Calculated properties

We ran DFT (r2SCAN) on intermetallic MgNiZn (space group I4mm) and found that its formation energy relative to the convex hull is 105 meV per atom, its cohesion energy is 2.76 eV per atom, its density of states at the Fermi energy is 0.44 per eV per atom, its bare Sommerfeld coefficient is 3.09 mJ/(mol K²) and its density ρ is 5.83 g cm⁻³.

We ran DFT (r2SCAN) on CaSc2In2 (space group P4/mbm) and found that its formation energy relative to the convex hull is 98 meV per atom, its cohesion energy is 3.41 eV per atom, its density of states at the Fermi energy is 0.54 per eV per atom, its bare Sommerfeld coefficient is 6.40 mJ/(mol K²) and its density ρ is 4.74 g cm⁻³.

We ran DFT (r2SCAN) on intermetallic CaZrZn (space group I4/mmm) and found that its formation energy relative to the convex hull is 107 meV per atom, its cohesion energy is 3.19 eV per atom, its density of states at the Fermi energy is 0.75 per eV per atom, its bare Sommerfeld coefficient is 5.28 mJ/(mol K²) and its density ρ is 4.36 g cm⁻³.

We ran DFT (r2SCAN) on Ca2Pt6Sb (calcium platinum antimonide) (space group C2/m) and found that its formation energy relative to the convex hull is 46 meV per atom, its cohesion energy is 5.30 eV per atom, its density of states at the Fermi energy is 0.50 per eV per atom, its bare Sommerfeld coefficient is 10.62 mJ/(mol K²), its density ρ is 13.32 g cm⁻³ and its formation energy E_f calculated with spin–orbit coupling (SOC) is -0.721 eV per atom.

When C2 Nb4 Ni1 S4 (space group P2/m) is calculated with DFT (r2SCAN), the formation energy relative to the convex hull is 25 meV per atom, the cohesion energy is 6.17 eV per atom, the density of states at the Fermi energy is 0.29 per eV per atom, the bare Sommerfeld coefficient is 7.6 mJ/(mol K²) and the density ρ is 5.98 g cm⁻³.

We ran r2SCAN+rVV10 on intermetallic Ba2Ni2Ga (space group R-3m) and found that its formation energy relative to the convex hull is 0.0 meV per atom, its cohesion energy is 3.70 eV per atom, its density of states at the Fermi energy is 0.77 per eV per atom, its bare Sommerfeld coefficient is 9.10 mJ/(mol K²) and its density ρ is 5.48 g cm⁻³.

When Cr1 Mo2 Se2 Te4 (space group R3m) is calculated with r2SCAN+rVV10, the formation energy relative to the convex hull is 109 meV per atom, the cohesion energy is 3.84 eV per atom, the density of states at the Fermi energy is 0.25 per eV per atom, the bare Sommerfeld coefficient is 5.22 mJ/(mol K²), the density ρ is 7.12 g cm⁻³ and the formation energy E_f calculated with spin–orbit coupling (SOC) is -0.366 eV per atom.

When intermetallic ScCu2 (space group I4/mmm) is calculated with DFT (r2SCAN), the formation energy relative to the convex hull is 0.0 meV per atom, the cohesion energy is 4.18 eV per atom, the density of states at the Fermi energy is 0.36 per eV per atom, the bare Sommerfeld coefficient is 2.58 mJ/(mol K²) and the density ρ is 6.42 g cm⁻³.